| Compound | Symmetry | Theory | Result |
|---|---|---|---|
| monoclinic Ba2CN2Br2 | C2/m | r2SCAN+D4 | unit cell volume 371.5 Å³; number of atoms in the cell 14 |
| rhombohedral cobalt nickel silicide (Co3NiSi4) | R3 | PET-MAD-S 1.6 (machine-learned potential) | unit cell volume (hexagonal axes, 24 atoms) 254.1 Å³ |
| PtNi6Au | P4/mmm | SevenNet-0 (machine-learned potential) | volume of the unit cell (8 atoms) 99.14 Å³ |
| rhombohedral ordered PbS0.6Te0.4 | R-3m | DFT (PBE) | unit-cell volume (hexagonal axes) 906.2 Å³; number of atoms in the cell 30 |